First-principles data

[r2SCAN meta-GGA] K2AgCl3F2 (P4/mmm): unit-cell volume (8 atoms) = 174.8 Å³, volume per atom = 21.85 Å³
[HSE06 hybrid DFT] ZnHg3S4 (I-42m): cell volume (16 atoms) = 388.6 Å³, volume per atom = 24.29 Å³
[r2SCAN meta-GGA] Sr3Mg (P4/mmm): volume of the conventional unit cell = 187.8 Å³, number of formula units Z = 1
[PET-MAD-S 1.6 (machine-learned potential)] Zr3Ta3Ir2 (Pmm2): unit cell volume = 145.9 Å³, number of formula units Z = 1, volume per atom = 18.24 Å³
[DFT-LDA] ZrB (Pnma): unit cell volume = 103.0 Å³, number of atoms in the cell = 8
[PET-OMAD-S (machine-learned potential)] BAlAsSb (Pmm2): cell volume V = 81.36 Å³, number of atoms in the cell = 4
[PET-OMat-S (machine-learned potential)] VCo6Ge6 (P6/mmm): unit cell volume = 167.7 Å³, number of formula units Z = 1
[PET-OMat-S (machine-learned potential)] BaHSCl (P6_3mc): unit cell volume (8 atoms) = 223.6 Å³
[r2SCAN meta-GGA] CaCu3B2 (P6/mmm): volume of the conventional unit cell (Z = 1) = 71.54 Å³
[r2SCAN meta-GGA] Fe3CrO6 (R3): conventional cell volume (hexagonal axes) = 296.7 Å³, number of formula units Z = 3
[DFT (PBEsol)] Zn3Hg2Se5 (R3m): cell volume (hexagonal axes) = 747.9 Å³, number of formula units Z = 3, volume per atom = 24.93 Å³
[optB88-vdW] IrIn4 (Im-3m): unit-cell volume (Z = 2) = 256.1 Å³
[DFT (PBEsol)] Nb3WC2N2 (Pmm2): unit cell volume = 85.01 Å³, number of atoms in the cell = 8
[DFT-LDA] ScGe2SbSe5 (P3m1): volume of the unit cell = 204.9 Å³, number of atoms in the cell = 9, volume per atom = 22.77 Å³
[DFT (PBEsol)] NbSi7C8 (Cm): cell volume V = 346.1 Å³, number of formula units Z = 2, volume per atom = 10.82 Å³
[r2SCAN meta-GGA] YPtP (P6_3/mmc): unit cell volume (12 atoms) = 227.6 Å³, volume per atom = 18.97 Å³
[r²SCAN+rVV10] NbN (Fm-3m): cell volume (Z = 4) = 87.66 Å³
[BEEF-vdW] Ag2Al (Cm): volume of the unit cell (Z = 4) = 210.2 Å³
[r²SCAN+rVV10] BiAu3I6 (P-1): volume of the conventional unit cell = 371.9 Å³, number of atoms in the cell = 10
[DFT (PBEsol)] Sr2CdSb2 (Cmc2_1): conventional cell volume = 651.8 Å³, number of formula units Z = 4, volume per atom = 32.59 Å³
[optB88-vdW] WMoSe4 (Pm): cell volume V = 259.3 Å³, number of atoms in the cell = 12, volume per atom = 21.60 Å³
[DFT (PBE)] NiSnO3 (R-3): conventional cell volume (hexagonal axes, 30 atoms) = 345.0 Å³, volume per atom = 11.50 Å³
[PET-OMat-S (machine-learned potential)] CaYSbS (R3m): unit-cell volume (hexagonal axes) = 324.8 Å³, number of formula units Z = 3
[DFT (PBEsol)] GaAl3N4 (P-43m): conventional cell volume (8 atoms) = 85.71 Å³, volume per atom = 10.71 Å³